{"compound": "Bi2Sc2Na2O", "space_group": "I4/mmm, tetragonal", "method": "r2SCAN", "ωp [eV]": 0.85, "√⟨v_F²⟩ [×10⁵ m/s]": 3.71, "λ × ρ0 [×10⁻¹⁶ Ω m²]": 275, "minimum plasma frequency [eV]": 0.64, "ωp,max [eV]": 0.94, "resistivity × MFP along the best axis [×10⁻¹⁶ Ω m²]": 231}
{"compound": "TbNi2Si2", "space_group": "I4/mmm", "method": "r2SCAN", "ωp [eV]": 5.05, "√⟨v_F²⟩ [×10⁵ m/s]": 4.77, "λ × ρ0 [×10⁻¹⁶ Ω m²]": 10.3, "minimum plasma frequency [eV]": 4.57, "ωp,max [eV]": 5.88, "resistivity × MFP along the best axis [×10⁻¹⁶ Ω m²]": 8.30}